alpha-Sr2VO4 (I4/mmm) | r2SCAN | conventional cell volume (Z = 2) 182.9 Å³
InAlAsSb (Pm) | revPBE+D3(BJ) | conventional cell volume 228.6 Å³ | number of formula units Z 2
ZrCoNiZn (F-43m) | rSCAN | conventional cell volume (16 atoms) 217.5 Å³
RbSnI3 (Pm-3m) | PET-OMAD-S (machine-learned potential) | conventional cell volume 228.0 Å³ | number of atoms in the cell 5
WMo3O12 (Amm2) | LDA | conventional cell volume 378.9 Å³ | number of formula units Z 2
TiMo2Se6 (P3m1) | HSE06+D3(BJ) | conventional cell volume (9 atoms) 173.3 Å³
Sn4ZnTe5 (I4/mmm) | PET-OMat-S (machine-learned potential) | conventional cell volume (20 atoms) 625.2 Å³
CsSrGaCl6 (P312) | PBEsol+D3(BJ) | conventional cell volume 292.0 Å³ | number of formula units Z 1
LuTl2InCl6 (R3) | AM05 | conventional cell volume (hexagonal axes) 1001 Å³ | number of atoms in the cell 30
Ruddlesden-Popper Sr2ZrO4 | r2SCAN0 | conventional cell volume (Z = 2) 213.4 Å³
Ti2Ta2SSe7 (P3m1) | r2SCAN+D3(BJ) | conventional cell volume (12 atoms) 258.5 Å³
Pd2CuIn (Fm-3m) | PBEsol | conventional cell volume (16 atoms) 240.1 Å³ | volume per atom 15.01 Å³
LuAlNb2O8 (Cm) | r2SCAN | conventional cell volume (24 atoms) 319.9 Å³
CoSbTe (P21/c) | r2SCAN | conventional cell volume 251.0 Å³ | number of atoms in the cell 12
HfNbV4 (R-3m) | PET-MAD-S 1.6 (machine-learned potential) | conventional cell volume (hexagonal axes) 568.1 Å³ | number of atoms in the cell 36 | volume per atom 15.78 Å³
Ba3AsPS8 (P3m1) | r2SCAN | conventional cell volume 344.1 Å³ | number of formula units Z 1
beta-Zn2V2O7 | PET-MAD-S 1.6 (machine-learned potential) | conventional cell volume (22 atoms) 265.7 Å³ | volume per atom 12.08 Å³
CuZr (Pm-3m) | EAM (force field) | conventional cell volume 32.47 Å³ | number of formula units Z 1 | volume per atom 16.23 Å³
ZnO (F-43m) | r2SCAN | conventional cell volume 95.06 Å³ | number of formula units Z 4
Ba6Au2Al (Fmmm) | r2SCAN | conventional cell volume 1560 Å³ | number of atoms in the cell 36 | volume per atom 43.32 Å³
ZrBrCl (P-3m1) | vdW-DF-cx | conventional cell volume 274.6 Å³ | number of atoms in the cell 12 | volume per atom 22.88 Å³
CoBO3 (R-3c) | r2SCAN | conventional cell volume (hexagonal axes, Z = 6) 234.0 Å³ | volume per atom 7.800 Å³
CdZnSiSe4 (P222) | r2SCANh | conventional cell volume 177.9 Å³ | number of formula units Z 1
In2Al3Sb4As (R3m) | BLYP | conventional cell volume (hexagonal axes, 30 atoms) 1003 Å³
Hf5VC4 (P-3m1) | MACE-MPA-0 (machine-learned potential) | conventional cell volume (Z = 1) 144.8 Å³ | volume per atom 14.48 Å³
CuC2N2S2 (P-1) | PBE+D3(BJ) | conventional cell volume (Z = 1) 117.2 Å³
Fe2Mn3Ni3 (Pmmm) | PBEsol (remark: doubtful) | conventional cell volume (8 atoms) 85.88 Å³ | volume per atom 10.74 Å³
HgPtF6 (R-3) | MACE-MPA-0 (machine-learned potential) | conventional cell volume (hexagonal axes, Z = 3) 362.4 Å³
C5H13Cl3N2Mg (P21) | HSE06+D3 | conventional cell volume 531.4 Å³ | number of atoms in the cell 48 | volume per atom 11.07 Å³
Be2HgZnSe4 (Cm) | CHGNet 0.3.0 (machine-learned potential) | conventional cell volume 342.1 Å³ | number of atoms in the cell 16 | volume per atom 21.38 Å³
CuSnOF7 (P4mm) | r2SCAN+rVV10 | conventional cell volume (Z = 2) 276.4 Å³
Mo6Cu7 (R-3m) | EAM (force field) | conventional cell volume (hexagonal axes, 39 atoms) 545.5 Å³